Computed values

We ran r2SCAN+rVV10 on GaSiSe (space group R-3m) and found that its dE_g/dP is -27.2 meV/GPa, its calculated slope of Eg versus the natural logarithm of volume is 0.95 eV, its calculated V(∂Eg^dir/∂V) is 0.95 eV and its bulk modulus (K) is 35.1 GPa.
When Hf3NiIr2GaAl2 (space group Amm2) is calculated with DFT-r2SCAN, the absorptive part of the interband relative permittivity at 0.5 eV is 24, the absorptive part of the interband relative permittivity at 0.75 eV is 20, the absorptive part of the interband relative permittivity at 1 eV is 25, the absorptive part of the interband relative permittivity at 1.25 eV is 33, the absorptive part of the interband relative permittivity at 1.5 eV is 37 and the absorptive part of the interband relative permittivity at 2 eV is 22.
When Y2Cu4SnGe3 (space group P-4m2) is calculated with DFT-r2SCAN, the interband ε2 averaged over 800–2500 nm is 23.
When TlNpH2Cl8 (space group P-1) is calculated with r2SCAN+rVV10, the enthalpy of formation is -1.4 eV atom⁻¹.